Computed values

r2SCAN+rVV10 shifted to the HSE06 gap predicts that barium magnesium manganese selenide (BaMg2MnSe4) in Cmcm has a theoretical absorption threshold measured from the band-gap energy of 0.51 eV, a photon energy at which the direct absorption coefficient reaches 10 μm⁻¹ of 3.52 eV, a linear absorption coefficient (direct transitions, 589 nm) of 0.00 per μm and a limiting efficiency of a 0.5-micrometre-thick solar cell based on the direct absorption spectrum of 3.9 %.
r2SCAN+rVV10 predicts that Ag2HgSnSe3S in Cm has a main component Vzz of the EFG tensor at Ag of -6.02 ×10²¹ V/m², an asymmetry parameter of the electric field gradient at Ag of 0.55, a main component Vzz of the EFG tensor at Sn of 1.89 ×10²¹ V/m², an asymmetry parameter of the electric field gradient at Sn of 0.94, a main component Vzz of the EFG tensor at S of 10.7 ×10²¹ V/m² and an asymmetry parameter of the electric field gradient at S of 0.50.